Calculated properties

[r²SCAN] monoclinic Ti2Zr4B3C [#5], in the unit cell of Hf2Zr4B3C: lowest Γ-point phonon frequency excluding acoustic modes (imaginary reported as negative) = 139.4 1/cm
[MACE-MPA-0 (machine-learned potential)] tetragonal Cd2Be3Se5 [#119]: lowest Γ-point phonon frequency excluding acoustic modes (imaginary reported as negative) = 38.20 1/cm
[HSE] orthorhombic CuRh3Al4 [#47]: lowest Γ-point phonon frequency excluding acoustic modes (imaginary reported as negative) = 64.93 1/cm
[r²SCAN] tetragonal dilithium peroxide [#136], uniaxially strained by +1.6% along [100]: lowest Γ-point phonon frequency excluding acoustic modes (imaginary reported as negative) = 124.2 1/cm
[GGA-PBEsol] orthorhombic Cu5Ga [#65]: lowest Γ-point phonon frequency excluding acoustic modes (imaginary reported as negative) = 138.7 1/cm
[rVV10] tetragonal Pd2PtSn [#123], under biaxial strain of -4.5% in the (001) plane: lowest Γ-point phonon frequency excluding acoustic modes (imaginary reported as negative) = 74.73 1/cm
[HSE] orthorhombic Zr3MoIr2 [#65], in the unit cell of Ti3MoIr2: lowest Γ-point phonon frequency excluding acoustic modes (imaginary reported as negative) = 120.6 1/cm
[PET-OMat-S (machine-learned potential)] TiNi2Ga [P4/mmm]: lowest Γ-point phonon frequency excluding acoustic modes (imaginary reported as negative) = 133.9 1/cm
[GGA-PBEsol] CdZn3Se3Te [Pmm2]: lowest Γ-point phonon frequency excluding acoustic modes (imaginary reported as negative) = 44.26 1/cm
[HISS] orthorhombic BaAu2P4 [#70], under biaxial strain of +1% in the (010) plane: lowest Γ-point phonon frequency excluding acoustic modes (imaginary reported as negative) = 18.76 1/cm
[GGA-PBEsol] orthorhombic Al2In2N2PAs [#25], under biaxial strain of -1% in the (100) plane: lowest Γ-point phonon frequency excluding acoustic modes (imaginary reported as negative) = 86.28 1/cm
[r²SCAN] tetragonal gallium sesquitelluride [#109], under biaxial strain of -1.5% in the (001) plane: lowest Γ-point phonon frequency excluding acoustic modes (imaginary reported as negative) = 34.92 1/cm, average electronic part of the relative permittivity = 7.157, mean long-wavelength refractive index = 2.675
[r²SCAN] monoclinic gallium orthoniobate [#12], under biaxial strain of -1.5% in the (001) plane: lowest Γ-point phonon frequency excluding acoustic modes (imaginary reported as negative) = 117.3 1/cm, average electronic part of the relative permittivity = 4.187, mean long-wavelength refractive index = 2.046
[HISS] orthorhombic ordered In0.25Ga0.75As [#25], under biaxial strain of +0.5% in the (010) plane: lowest Γ-point phonon frequency excluding acoustic modes (imaginary reported as negative) = 66.06 1/cm
[MACE-MPA-0 (machine-learned potential)] tetragonal YRu2AlSi [#107]: lowest Γ-point phonon frequency excluding acoustic modes (imaginary reported as negative) = 106.9 1/cm
[GGA-PBEsol] monoclinic Ti8C3N2 [#12]: lowest Γ-point phonon frequency excluding acoustic modes (imaginary reported as negative) = 232.3 1/cm